Computed values

With r2SCAN, we obtain for CrFeF6 (space group R-3) a total spin moment of 2.0 μB/formula unit.
With HSE06, we obtain for FeAl (space group Pm-3m) (remark: in its own antiferromagnetic order) a total spin moment of 0.00 μB/formula unit.
With r²SCAN+rVV10, we obtain for AlPO4 (space group P-4n2) a total spin moment of 0.00 μB/formula unit.
Calculations on CrAgLi2F6 (space group P21/c) with PBE+U (remark: another spin order may be lower) yield a total spin moment of 3.0 μB/formula unit.
Calculations on V2BaF6 (space group P-31m) with HSE06 (remark: not the ground state) yield a total spin moment of 6.00 μB/formula unit.
Calculations on BaEuHf2O6 (space group P4/mmm) with PBEsol (remark: another spin order may be lower) yield a total spin moment of 7.00 μB/formula unit.
With PBEsol+U, we obtain for rutile CoF2 a total spin moment of 0.00 μB/formula unit.
Calculations on TlAgZn2Se4 (space group I-42m) with r2SCAN yield a total spin moment of 0.00 μB/formula unit.
Calculations on SnLa3 (space group Pm-3m) with r2SCAN (remark: the magnetic order is undecided) yield a total spin moment of 0.81 μB/formula unit.
Calculations on VGaO3 (space group P-1) with r²SCAN+U yield a total spin moment of 0.00 μB/formula unit.
Calculations on TiAlLaBaO6 (space group R3m) with r2SCAN yield a total spin moment of 0.00 μB/formula unit.
With PBEsol, we obtain for RhCo3 (space group P-6m2) a total spin moment of 5.70 μB/formula unit.
Calculations on MnCu2AgSe4 (space group I-42m) with r2SCAN yield a total spin moment of 2.04 μB/formula unit.
With r²SCAN+rVV10, we obtain for CoRh4 (space group R-3m) a total spin moment of 2.63 μB/formula unit.
With r²SCAN+rVV10, we obtain for EuCN2 (space group Pnnm) a total spin moment of 7.0 μB/formula unit.
With r2SCAN, we obtain for BaY2CuO5 (space group Pnma) a total spin moment of 0.00 μB/formula unit.
Calculations on TiAg5S4 (space group P-1) with r²SCAN+rVV10 (remark: the magnetic order is undecided) yield a total spin moment of 0.11 μB/formula unit.
Calculations on Pd5Fe4B (space group Cm) with r2SCAN yield a total spin moment of 12.88 μB/formula unit.
Calculations on Al7SbSi16O48 (space group P1) with r²SCAN+rVV10 yield a total spin moment of 0.00 μB/formula unit.
With r2SCAN, we obtain for η-Ta2N3 (space group Pnma) a total spin moment of 0.00 μB/formula unit.
Calculations on AlEuGe (space group P-6m2) with PBEsol (remark: another spin order may be lower) yield a total spin moment of 6.97 μB/formula unit.
Calculations on HfZrIr2 (space group Cmcm) with r2SCAN yield a total spin moment of 0.00 μB/formula unit.
Calculations on AcMnTeO6 (space group P312) with LAK (remark: another spin order may be lower) yield a total spin moment of 4.00 μB/formula unit.
Calculations on NiHgC4N4S4 (space group I-4) with r2SCAN (remark: another spin order may be lower) yield a total spin moment of 2.00 μB/formula unit.
Calculations on TcSb2 (space group Pnnm) with r2SCAN yield a total spin moment of 0.98 μB/formula unit.
Calculations on Sc2S (space group P63/mmc) with r2SCAN (remark: the magnetic order is undecided) yield a total spin moment of 1.45 μB/formula unit.
Calculations on Pa4CoY2O14 (space group C2/m) with r²SCAN+U yield a total spin moment of 0.00 μB/formula unit.
With PBEsol, we obtain for Sr3Cu2Fe2O5Se2 (space group I4/mmm) (remark: other calculations of this phase find no net moment) a total spin moment of 7.73 μB/formula unit.
Calculations on CuFe2Ge (space group P4/mmm) with r2SCAN (remark: the magnetic order is undecided) yield a total spin moment of 5.21 μB/formula unit.
Calculations on Ni3PdMn2 (space group P2/m) with OFR2 (remark: another spin order may be lower) yield a total spin moment of 9.62 μB/formula unit.
Calculations on InO2H (space group Pmn21) with HSE06 yield a total spin moment of 0.00 μB/formula unit.
With HSE06, we obtain for Ru6Mn3CrNb2 (space group C2/m) (remark: another spin order may be lower) a total spin moment of 13.81 μB/formula unit.